Calculated properties

At the r²SCAN level, La3Al2 (P4/mbm, #127) shows a permittivity at 633 nm (ε1) of -5.3 and a permittivity at 633 nm (ε2) of 16.
At the r²SCAN level, HfBe5 (P6/mmm, #191) shows a permittivity at 633 nm (ε1) of 4.1 and a permittivity at 633 nm (ε2) of 19.
According to r²SCAN, Sc2Pd9Zn (P4/mmm, #123) has a permittivity at 633 nm (ε1) of 15 and a permittivity at 633 nm (ε2) of 20.
At the r²SCAN level, TiVB2 (Amm2, #38) shows a permittivity at 633 nm (ε1) of 5.0 and a permittivity at 633 nm (ε2) of 20.